Simulation summary

Within DFT-r2SCAN, Na3AlO3 (space group P21/c, monoclinic) is found to have an electron density of states mass of 0.43 m_e, an effective density of conduction states at 300 K of 7e+18 per cm³, a distance to the next conduction band of 1.85 eV, a hole mass of 12 m_e, a hole density of states mass of 12 m_e and an effective density of valence states at 300 K of 1.1e+21 per cm³.